Task: estimate the HSE06 hybrid DFT result for fluorite ZrO2.
Answer: theoretical band gap 4.99 eV
Experiment gives it a band gap of 5.8 eV (cubic fluorite, indirect).

Task: estimate the r2SCAN+rVV10 result for RuVO5 [Pbcm].
Answer: theoretical band gap 0.31 eV

Task: estimate the HSE06 hybrid DFT result for MgSc4Al5 [P4/mmm] (+3% biaxial strain in the (001) plane).
Answer: theoretical band gap 0.00 eV

Task: estimate the r2SCAN+rVV10 result for MgAgRbSe2 [Cmme, no. 67].
Answer: theoretical band gap 2.35 eV

Task: estimate the HSE06 hybrid DFT result for AuAg2TlF8 [P-1, no. 2].
Answer: theoretical band gap 2.35 eV

Q: What does HSE06 hybrid DFT give for Rb2LiBO3 [C2]?
A: The theoretical band gap is 5.24 eV.

Task: estimate the HSE06 hybrid DFT result for ZnC6H2O4N2·2H2O [P-1, no. 2].
Answer: theoretical band gap 3.61 eV

Task: estimate the MVS result for Al2N [R-3m, no. 166].
Answer: theoretical band gap 0.00 eV

Q: What does GW (G0W0@r2SCAN) give for β-NaFeO2-type ZnGeN2?
A: The theoretical band gap is 3.45 eV.
As measured, ZnGeN2 (Pna21) has a band gap of 3.4 eV (direct).

Task: estimate the HSE06 hybrid DFT result for CaY2OTe3 [Imm2].
Answer: theoretical band gap 1.97 eV

Q: What does r2SCAN+rVV10 give for C32H26CrN6S8 [P-1, no. 2]?
A: The theoretical band gap is 0.41 eV.

Task: estimate the HSE06 hybrid DFT result for PtBi3In6 [Cm, no. 8].
Answer: theoretical band gap 0.00 eV

Q: What does HSE06 hybrid DFT give for CdCsBrCl2 [P4/mmm, no. 123]?
A: The theoretical band gap is 2.60 eV.

Task: estimate the HSE06 hybrid DFT result for Ir3CoCa2 [R-3m, no. 166].
Answer: theoretical band gap 0.00 eV

Q: What does HSEsol give for NiPS3 [C2/m] (+3% uniaxial strain along [100])?
A: The theoretical band gap is 2.65 eV.
When unstrained NiPS3 (monoclinic, C2/m) is measured, the optical gap is 1.6 eV.

Task: estimate the HSE06 hybrid DFT result for RbSrBeBr5 [C2/c].
Answer: theoretical band gap 5.71 eV

Q: What does HSE06 hybrid DFT give for Rh2PdLi2O6 [C2/m, no. 12]?
A: The theoretical band gap is 1.95 eV.

Task: estimate the HSE06 hybrid DFT result for PtScAs [F-43m, no. 216].
Answer: theoretical band gap 0.00 eV

Q: What does HSE06 hybrid DFT give for FeNa4Cl6F [F-43m, no. 216]?
A: The theoretical band gap is 3.22 eV.

Q: What does DFT-LDA give for Fe4TiS4 [I4/m, no. 87]?
A: The theoretical band gap is 0.00 eV.

Task: estimate the HSE06 hybrid DFT result for Na5GeP3 [P21/c, no. 14].
Answer: theoretical band gap 1.75 eV

Task: estimate the r2SCAN+rVV10 result for C15H16AlN3O [P-1, no. 2].
Answer: theoretical band gap 2.25 eV

Task: estimate the HSE06 hybrid DFT result for Fe2YLuLi2H12 [P3m1, no. 156].
Answer: theoretical band gap 3.50 eV

Q: What does HSE06 hybrid DFT give for a random substitutional alloy of Sr2.2Ba0.8V2O8 [R-3m, no. 166] (remark: The cell didn't keep the structure that is given, since the atoms of one kind of site moved 0.18 Å together, so its values are those of a distorted form)?
A: The theoretical band gap is 5.33 eV.

Task: estimate the HSE06 hybrid DFT result for SrSO4 [I41/amd].
Answer: theoretical band gap 7.58 eV

Q: What does HSE06 hybrid DFT give for SrTiF6 [Fm-3m]?
A: The theoretical band gap is 7.16 eV.

Task: estimate the HSE06@PBE result for the (001) facet of rock salt NaH (11.9 Å thick film).
Answer: theoretical band gap 4.10 eV

Q: What does DFT-LDA give for VNbTa2C3 [Cm, no. 8] (using the Ta2HfVC3 cell parameters)?
A: The theoretical band gap is 0.00 eV.

Task: estimate the HSE06 hybrid DFT result for Sr2PbPuO6 [P21/c].
Answer: theoretical band gap 1.99 eV

Q: What does B3PW91 give for InSb2S [P-1, no. 2] (using the InSb2Se cell parameters)?
A: The theoretical band gap is 1.36 eV.

Task: estimate the DFT-LDA result for CsHTe [P21/m, no. 11] (at a pressure of 2 GPa).
Answer: theoretical band gap 1.38 eV

Task: estimate the HSE06 hybrid DFT result for Zn5Mo [P-62m, no. 189].
Answer: theoretical band gap 0.00 eV